Task: estimate the r2SCAN+rVV10 with HSE06 band edges result for interstitial Pt in Rb2PtCl6 (Fm-3m) (in the growth that favours it most) (remark: further charges may be stable).
Answer: formation energy with the Fermi level at midgap 1.92 eV

Task: estimate the r2SCAN with HSE06 band edges result for S on F's site in rutile MgF2 (P42/mnm) (in the growth that favours it most) (remark: further charges may be stable).
Answer: formation energy with the Fermi level at midgap 3.16 eV

Q: What does r2SCAN+rVV10 with HSE06 band edges give for K vacancy in K3Na2SnP3 (Cmce) (site 16g at 0.17 0.23 0.82, in the growth that favours it most) (remark: further charges may be stable)?
A: The formation energy with the Fermi level at midgap is 0.87 eV.

Task: estimate the r2SCAN+rVV10 with HSE06 band edges result for the point defect Mg_Ga in Ag2GaAlTe4 (I-4, tetragonal) (in the growth limit that most favours this defect).
Answer: formation energy with the Fermi level at midgap 0.07 eV

Task: estimate the r2SCAN with HSE06 band edges result for the point defect Cl_O in Y6SeO12 (R-3, rhombohedral) (18f (0.04, 0.18, 0.89), at equilibrium with the competing phases the host would decompose into).
Answer: formation energy with the Fermi level at midgap 2.60 eV

Task: estimate the r2SCAN with HSE06 band edges result for the point defect V_As in As2O5 (P41212, tetragonal) (4a position, fractional coordinates 0.1, 0.1, 0, equilibrated with the crystal's decomposition phases).
Answer: formation energy with the Fermi level at midgap 8.33 eV

Task: estimate the r2SCAN+rVV10 with HSE06 band edges result for the point defect F_S in Bi4Se3S3 (Pmc21, orthorhombic) (2b site (0.5, 0.45, 0.27), under growth conditions most favorable to the defect).
Answer: formation energy with the Fermi level at midgap 0.12 eV

Task: estimate the r2SCAN with HSE06 band edges result for the point defect Fe_Sb in BaSbO2Cl (Cmcm, orthorhombic) (in the growth limit that most favours this defect).
Answer: formation energy with the Fermi level at midgap 0.74 eV

Q: What does r2SCAN with HSE06 band edges give for Mg on Al's site in Ca3Al2Si3O12 (Ia-3d) (in the growth that favours it most) (remark: further charges may be stable)?
A: The formation energy with the Fermi level at midgap is -0.51 eV.

Q: What does r2SCAN with HSE06 band edges give for the point defect As_Zn in Zn3(AsO4)2 (P21/c, monoclinic) (at (0, 0, 0) on Wyckoff site 2a, growth optimized to form this defect) (remark: further charges may be stable)?
A: The formation energy with the Fermi level at midgap is 1.04 eV.

Task: estimate the r2SCAN with HSE06 band edges result for interstitial O in Ca2Mg(PO4)2·2H2O (P-1) (in the growth that favours it most).
Answer: formation energy with the Fermi level at midgap 2.34 eV

Task: estimate the r2SCAN with HSE06 band edges result for the point defect Li_i in MoO3 (P63/m, hexagonal) (μi fixed by the host's decomposition phases) (remark: further charges may be stable).
Answer: formation energy with the Fermi level at midgap -0.09 eV

Q: What does r2SCAN+rVV10 with HSE06 band edges give for the point defect H_i in 2H-MoS2 (P63/mmc, hexagonal) (in the growth limit that most favours this defect)?
A: The formation energy with the Fermi level at midgap is 2.02 eV.

Task: estimate the r2SCAN with HSE06 band edges result for the point defect Li_i in Ga(IO3)3 (P63, hexagonal) (μi fixed by the host's decomposition phases) (remark: further charges may be stable).
Answer: formation energy with the Fermi level at midgap 0.06 eV

Q: What does r2SCAN with HSE06 band edges give for B vacancy in BaBiBS4 (C2/m) (in the growth that favours it most)?
A: The formation energy with the Fermi level at midgap is 0.42 eV.

Task: estimate the r2SCAN with HSE06 band edges result for the point defect Y_Po in PoO2 (Fm-3m, cubic) (in the growth limit that most favours this defect) (remark: further charges may be stable).
Answer: formation energy with the Fermi level at midgap 0.28 eV

Task: estimate the r2SCAN with HSE06 band edges result for C on Sb's site in PtSiSb (Pbca) (in the growth that favours it most).
Answer: formation energy with the Fermi level at midgap 5.43 eV

Task: estimate the r2SCAN with HSE06 band edges result for N on O's site in ZnSn2O5 (Cmcm) (site 4c at 0 0.78 0.25, in the growth that favours it most).
Answer: formation energy with the Fermi level at midgap 2.79 eV

Q: What does r2SCAN with HSE06 band edges give for the point defect Cl_O in AuOF (R-3, rhombohedral) (μi fixed by the host's decomposition phases) (remark: further charges may be stable)?
A: The formation energy with the Fermi level at midgap is 1.87 eV.

Task: estimate the r2SCAN with HSE06 band edges result for the point defect N_i in Ca(SCN)2 (C2/c, monoclinic) (μi fixed by the host's decomposition phases).
Answer: formation energy with the Fermi level at midgap 3.50 eV

Task: estimate the r2SCAN+rVV10 with HSE06 band edges result for the point defect V_Cd in Mg2Cd3Se5 (I-4m2, tetragonal) (lattice site 4e (0, 0, 0.2), growth environment where the defect forms most readily).
Answer: formation energy with the Fermi level at midgap 1.87 eV

Q: What does r2SCAN+rVV10 with HSE06 band edges give for the point defect V_P in NaCl-type LaP (in the growth limit that most favours this defect) (remark: further charges may be stable; Its formation energy is below zero at every Fermi level, so either the crystal takes up this defect in bulk, or a competing phase that would limit it isn't listed)?
A: The formation energy with the Fermi level at midgap is -1.28 eV.

Q: What does r2SCAN with HSE06 band edges give for Cl on O's site in Na3OCl (Pm-3m) (in the growth that favours it most)?
A: The formation energy with the Fermi level at midgap is 0.53 eV.

Q: What does r2SCAN with HSE06 band edges give for interstitial Ca in Ca3B2N4 (Pnnm) (in the growth that favours it most) (remark: further charges may be stable)?
A: The formation energy with the Fermi level at midgap is -2.62 eV.

Task: estimate the r2SCAN+rVV10 with HSE06 band edges result for the point defect C_As in Ba13Sn8Si6As22 (I-42m, tetragonal) (8g site at (0.19, 0, 0.5), under growth conditions most favorable to the defect) (remark: further charges may be stable).
Answer: formation energy with the Fermi level at midgap 2.61 eV

Q: What does r2SCAN with HSE06 band edges give for the point defect P_Zn in KZn4P3 (R-3m, rhombohedral) (6c site (0, 0, 0.41), most favorable growth conditions for this defect) (remark: further charges may be stable)?
A: The formation energy with the Fermi level at midgap is 2.18 eV.

Task: estimate the r2SCAN+rVV10 with HSE06 band edges result for the point defect Tb_Zn in Zn2TeSe (P-4m2, tetragonal) (in the growth limit that most favours this defect) (remark: further charges may be stable).
Answer: formation energy with the Fermi level at midgap 1.53 eV

Task: estimate the r2SCAN with HSE06 band edges result for Si on Zn's site in Ba2ZnSi2O7 (C2/c) (in the growth that favours it most) (remark: further charges may be stable).
Answer: formation energy with the Fermi level at midgap 0.02 eV

Task: estimate the r2SCAN with HSE06 band edges result for Ba vacancy in BaSr2MgSi2O8 (P-3m1) (in the growth that favours it most) (remark: further charges may be stable).
Answer: formation energy with the Fermi level at midgap 0.18 eV

Q: What does r2SCAN+rVV10 with HSE06 band edges give for the point defect Ce_Ti in α-TiNI (μi fixed by the host's decomposition phases) (remark: further charges may be stable)?
A: The formation energy with the Fermi level at midgap is 2.17 eV.

Q: What does r2SCAN+rVV10 with HSE06 band edges give for the point defect Al_Zr in ZrOTe (P4/nmm, tetragonal) (in the growth limit that most favours this defect)?
A: The formation energy with the Fermi level at midgap is 1.70 eV.

Q: What does r2SCAN with HSE06 band edges give for the point defect In_Sr in SrCuInS3 (P21/m, monoclinic) (in the growth limit that most favours this defect) (remark: further charges may be stable)?
A: The formation energy with the Fermi level at midgap is 0.72 eV.